r2SCAN run on glassy Fe0.56Co0.2B0.16Ta0.08 (remark: a learned potential made the glass; this method failed its lab check) finished: vibrational thermal conductivity at 300 K = 0.76 W/(m K)
r2SCAN run on glassy Co0.59Y0.25B0.16 (remark: a learned potential made the glass; this method failed its lab check) finished: vibrational thermal conductivity at 300 K = 0.60 W/(m K)